Simulation summary

C₂₀H₃₀MnN₁₆O₄S₂ (P-1) was studied in r2SCAN+rVV10, where its local magnetic moment on Mn equals 4.17 μB.
Within r2SCAN+U, the (11-1) facet of ferrous hydroxychloride (Fe₂(OH)₃Cl) (C2/m) (top layer O₂H₂, then 2 Fe, from the bulk band edges) is found to have a CBM depth below vacuum of 2.3 eV.
Within r2SCAN meta-GGA, Fe1 Pt2 (I4/mmm) (remark: has imaginary modes) is found to have a most imaginary phonon frequency of -41 cm⁻¹ and a maximum phonon wavenumber of 264 cm⁻¹.
Si₃Ge(112) (P-4m2) [diamond structure (110)]/InGaP₂(112) (P-4m2) [zincblende (110)] was studied in r2SCAN+rVV10, where its ideal work of separation equals 2.43 J m⁻², its minimum distance across the interface equals 2.28 Å and its potential step due to the interface dipole equals 0.21 eV.
Within r2SCAN + spin-orbit coupling, electron transport in Bi1 La1 O3 (Pnma) is found to have a (S²σ/τ)_max at T = 300 K of 17 ×10¹⁰ W/(m K² s), a (S²σ/τ)_max at T = 600 K of 31 ×10¹⁰ W/(m K² s) and a (S²σ/τ)_max at T = 900 K of 35 ×10¹⁰ W/(m K² s).
Ag6SeS2 (C2/m) was studied in r2SCAN meta-GGA, where its electron effective mass mn* (density of states) equals 0.28 m_e, its CB effective density of states at 300 K equals 3.7e+18 per cm³, its splitting between the lowest and second-lowest conduction bands equals 2.24 eV, its valence-band hole effective mass equals 0.58 m_e, its valence band DOS mass equals 1.6 m_e and its effective valence band density of states (300 K) equals 4.9e+19 per cm³.
Holes in ordered HgTe₀.₂₅Se₀.₅S₀.₂₅ (I-42m) was studied in r2SCAN + spin-orbit coupling (remark: The undoped crystal's own electrons and holes change the coefficient by 10 μV/K or more up to 10¹⁹ per cm³ at 300 K, up to 10²⁰ at 600 K and up to 10²⁰ at 900 K, and the second set's often at heavier doping and lower temperature too. Those values, of which some even have their sign reversed, hang on the gap, and on giving electrons and holes the same relaxation time. r2SCAN usually makes a gap too narrow. HSE06 gives these bands a gap of 0.03 eV), where its Seebeck coefficient S at T = 300 K and doping concentration 1e+18 cm⁻³ equals -48 uV/K, its Seebeck coefficient S at T = 300 K and doping concentration 1e+19 cm⁻³ equals 99 uV/K, its Seebeck coefficient S at T = 300 K and doping concentration 1e+20 cm⁻³ equals 117 uV/K and its Seebeck coefficient S at T = 300 K and doping concentration 1e+21 cm⁻³ equals 47 uV/K.
Within r2SCAN+rVV10, RbCmS₄ (P4/nbm) is found to have a me* in the ab plane of 0.52 m_e and a conduction-band effective mass along c of 5.4 m_e.
Au1 Ni1 Rh1 Zr1 (Pmmm) was studied in r2SCAN meta-GGA, where its free-carrier plasma energy without interband screening equals 2.60 eV, its smallest principal Drude plasma energy ħω_p equals 2.40 eV, its ħω of the lowest plasmon equals 13.16 eV, its solar absorptivity of the opaque material equals 41 %, its fraction of daylight transmitted by a 10-nm-thick film equals 10 % and its energy width ΔE of the hyperbolic window equals 0.00 eV.
Within r2SCAN meta-GGA, Au1 In1 Ti2 (Pmmn) is found to have a mean Ti Bader volume of 12.6 Å3, a mean Au Bader volume of 25.4 Å3 and a mean In Bader volume of 21.5 Å3.
B6 Cr1 O18 Sc1 Sr6 (R-3) was studied in r2SCAN+U, where its constant-volume specific heat (Cv, 298 K) equals 0.549 J/(g K).
BaAuAl2Si (I4mm) was studied in r2SCAN meta-GGA, where its mean interband ε″ (800–2500 nm) equals 28.